Compound; Space group; Functional; Result
ScTi2O5; Cc; r2SCAN+U and HSE06; "maximum e_33 over all directions 0.50 C/m2; largest longitudinal piezoelectric charge coefficient 2.3 pC/N; largest shear piezoelectric modulus d 4.8 pC/N; magnitude of d_h 0.8 pC/N; maximum g_33 over all directions 11.7 mV m/N; square of the maximum thickness-mode electromechanical coupling factor 0.4 %"
Cu₂BeSiSe₄; I4̄2m; r2SCAN meta-GGA; "maximum e_33 over all directions 0.14 C/m2; largest longitudinal piezoelectric charge coefficient 1.4 pC/N; largest shear piezoelectric modulus d 3.3 pC/N; magnitude of d_h 0.0 pC/N; maximum g_33 over all directions 16.5 mV m/N; square of the maximum thickness-mode electromechanical coupling factor 0.2 %"
Al₂SeS₂; I4₁md; r2SCAN+rVV10 and r2SCAN; "maximum e_33 over all directions 0.15 C/m2; largest longitudinal piezoelectric charge coefficient 2.7 pC/N; largest shear piezoelectric modulus d 5.1 pC/N; magnitude of d_h 1.7 pC/N; maximum g_33 over all directions 49.5 mV m/N; square of the maximum thickness-mode electromechanical coupling factor 0.6 %"
Al₂AsP; I4̄2d; r2SCAN meta-GGA; "maximum e_33 over all directions 0.04 C/m2; largest longitudinal piezoelectric charge coefficient 0.3 pC/N; largest shear piezoelectric modulus d 0.5 pC/N; magnitude of d_h 0.0 pC/N; maximum g_33 over all directions 3.3 mV m/N; square of the maximum thickness-mode electromechanical coupling factor 0.0 %"
Mg₅Te₄Se; P3m1; r2SCAN+rVV10 and r2SCAN; "maximum e_33 over all directions 0.34 C/m2; largest longitudinal piezoelectric charge coefficient 8.9 pC/N; largest shear piezoelectric modulus d 13.0 pC/N; magnitude of d_h 0.6 pC/N; maximum g_33 over all directions 125 mV m/N; square of the maximum thickness-mode electromechanical coupling factor 2.6 %"
Mn2FeWO6; P1; r2SCAN+U and HSE06; "maximum e_33 over all directions 1.46 C/m2; largest longitudinal piezoelectric charge coefficient 9.9 pC/N; largest shear piezoelectric modulus d 19.6 pC/N; magnitude of d_h 7.5 pC/N; maximum g_33 over all directions 46.3 mV m/N; square of the maximum thickness-mode electromechanical coupling factor 3.9 %"
zinc telluride; P6₃mc; r2SCAN+rVV10 and r2SCAN; "maximum e_33 over all directions 0.06 C/m2; largest longitudinal piezoelectric charge coefficient 0.9 pC/N; largest shear piezoelectric modulus d 1.1 pC/N; magnitude of d_h 0.1 pC/N; maximum g_33 over all directions 9.4 mV m/N; square of the maximum thickness-mode electromechanical coupling factor 0.0 %"
BaZn₂(BO₃)₂; P2₁2₁2₁; r2SCAN meta-GGA; "maximum e_33 over all directions 0.12 C/m2; largest longitudinal piezoelectric charge coefficient 1.7 pC/N; largest shear piezoelectric modulus d 10.5 pC/N; magnitude of d_h 0.0 pC/N; maximum g_33 over all directions 16.9 mV m/N; square of the maximum thickness-mode electromechanical coupling factor 0.1 %"
Tl₃TaS₄; I4̄3m; r2SCAN+rVV10 and r2SCAN; "maximum e_33 over all directions 0.57 C/m2; magnitude of d_h 0.0 pC/N; square of the maximum thickness-mode electromechanical coupling factor 6.6 %"
molybdenum trioxide; Pna2₁; r2SCAN meta-GGA; "maximum e_33 over all directions 2.87 C/m2; largest longitudinal piezoelectric charge coefficient 22.0 pC/N; square of the maximum thickness-mode electromechanical coupling factor 4.4 %; maximum thickness-shear electromechanical coupling coefficient k² 10.3 %; maximum effective transverse piezoelectric coefficient e_31,f 2.46 C/m2; maximum harvesting FOM (e_31,f)²/(ε_0ε_r) 5.2 GPa"
V₅W₃O₂₀; P1; r2SCAN+U and HSE06; "maximum e_33 over all directions 1.12 C/m2; largest longitudinal piezoelectric charge coefficient 7.5 pC/N; largest shear piezoelectric modulus d 14.3 pC/N; magnitude of d_h 1.6 pC/N; maximum g_33 over all directions 52.0 mV m/N; square of the maximum thickness-mode electromechanical coupling factor 2.8 %"
magnesium telluromolybdate; P2₁2₁2; r2SCAN+rVV10 and r2SCAN; "maximum e_33 over all directions 0.05 C/m2; largest longitudinal piezoelectric charge coefficient 0.7 pC/N; largest shear piezoelectric modulus d 4.0 pC/N; magnitude of d_h 0.0 pC/N; maximum g_33 over all directions 5.5 mV m/N; square of the maximum thickness-mode electromechanical coupling factor 0.0 %"